PET-OMat-S (machine-learned potential) run on Co2 Ga1 Sc3 (P4/mmm), uniaxial strain ε = -2.4% along [001] finished: lowest optical phonon at the zone centre (negative if imaginary) = 96.32 cm⁻¹